{"formula": "PdNiSi2", "sg": "P4mm, No. 99", "xc": "PBEsol", "volume of the unit cell [Å³]": 50.79, "number of formula units Z": 1}
{"formula": "anduoite (ruthenium diarsenide)", "xc": "PET-MAD-S 1.6 (machine-learned potential)", "volume of the unit cell [Å³]": 101.5, "number of atoms in the cell": 6}